DFT results

With rev-vdW-DF2, we obtain for Pb2Bi2O4S (space group Cmmm, no. 65) a density of 7.84 g/cm3 and an E_hull (compound itself excluded from the hull) of 109 meV atom⁻¹.

With DFT-PBEsol, we obtain for delafossite CuGaO2 (space group R-3m, no. 166) (remark: doubtful) a hole conductivity effective mass (directional harmonic mean) of 1.562 m₀.

Calculations on CdI2-type PdTe2 (ε_biax = +2.4% in the (0001) plane) with DFT-PBEsol yield a unit cell dimension a of 4.137 angstrom, a lattice constant c of 4.930 angstrom, a density of 8.218 g/cm3, a mean nearest-neighbour (NN) spacing of 2.719 angstrom, a minimum distance from Te to its nearest neighbors of 2.719 angstrom and a longest center-to-vertex distance in the Te coordination polyhedron of 2.719 angstrom. Measurements on unstrained PdTe2 (CdI2 type, P-3m1) find a density of 8.29 g/cm³ (polycrystal). Measurements on unstrained PdTe2 (merenskyite, P-3m1) find a = 4.037, c = 5.132 Å.

Calculations on BeZnS2 (space group R3m) (+1% uniaxial strain along [0001]) with DFT-PBEsol yield a min. optical phonon freq. at Γ (imag. as negative) of 110.8 cm-1, a κl,avg (300 K) of 26.78 W m⁻¹ K⁻¹, a κL perpendicular to c at 300 K of 28.91 W m⁻¹ K⁻¹, a c-axis lattice thermal conductivity at 300 K of 22.54 W m⁻¹ K⁻¹ and a lattice thermal conductivity (κxx + κyy + κzz)/3 at 300 K with one isotope per element of 29.02 W m⁻¹ K⁻¹.

With DFT-r2SCAN, we obtain for Hf2NbN3 (space group P-3m1) a density of 12.02 g/cm3, an E_hull (compound itself excluded from the hull) of 84 meV atom⁻¹, a cohesive energy (E_coh) of 7.23 eV/atom and an electronic density of states at the Fermi level N(EF) of 0.32 per eV per atom.

With DFT-r2SCAN, we obtain for Hf2TiCN2 (space group P-3m1) a min. optical phonon freq. at Γ (imag. as negative) of 116.3 cm-1.

With DFT-r2SCAN, we obtain for LaGeSi (space group P63/mmc, no. 194) a DOS within ~0.2 eV of EF of 0.683 states/eV per atom, an intraband plasma frequency ωp (isotropic average) of 6.107 eV, an intraband plasma frequency ωp (E ∥ ab) of 6.675 eV, a free-carrier plasma energy in the c direction of 4.775 eV, an orientationally averaged ρλ figure of merit of 9.112 10⁻¹⁶ Ω m² and a product of resistivity and electron mean free path in the ab plane of 7.878 10⁻¹⁶ Ω m².

Calculations on rock-salt MgSe (space group Fm-3m) with PET-OMAD-S (machine-learned potential) (remark: without LO-TO splitting) yield an ω_max(Γ) of 188 cm-1.

Calculations on Ti2RuPd (space group Fm-3m) with DFT-PBE yield a density of 8.24 g/cm3, an E_hull (compound itself excluded from the hull) of 89 meV atom⁻¹, a cohesive energy (E_coh) of 5.82 eV/atom and an electronic density of states at the Fermi level N(EF) of 1.18 per eV per atom.

With r²SCAN+rVV10, from the optical spectrum, we obtain for SnTaS2 (space group P63/mmc) a free-carrier plasma frequency ωp of 4.34 eV.

Calculations on EuNi2P4 (space group Fddd) with r²SCAN+rVV10 (remark: the magnetic order is undecided) yield a total magnetic moment per atom of 0.00 Bohr magnetons per atom.

Calculations on rock-salt CsH (space group Fm-3m) with DFT-PBEsol yield a fixed-lattice dE_g/dT near 300 K of -0.033 meV/K, an electronic part of the relative permittivity from the PBEsol functional of 3.5, a static dielectric constant (PBEsol) of 10.7 and an average polar phonon energy (PBEsol) of 84 meV.

With DFT-r2SCAN, we obtain for Mo2NbCN2 (space group I4mm) an E_form of -0.41 eV/atom.

With TPSS, we obtain for TiSiC2 (space group P3m1, no. 156) an E_form of -0.19 eV/atom.

With DFT-r2SCAN, we obtain for sodium zinc hydride (Na2ZnH4) (space group I-4, no. 82) a density of 1.76 g/cm3 and a cohesive energy (E_coh) of 2.02 eV/atom.

With r²SCAN+rVV10, we obtain for BaSr2Mn6N6 (space group R-3) a density of 5.70 g/cm3, an E_hull (compound itself excluded from the hull) of 83 meV atom⁻¹ and a cohesive energy (E_coh) of 4.37 eV/atom.